With a learned potential, quasi-harmonic to first order, at constant pressure, without any electrons' part, on a structure that the potential relaxed and DFT didn't, we obtain for La3AsS2 [I4/mmm] a heat capacity at constant pressure at 300 K by a learned potential of 143.4 J/(mol K).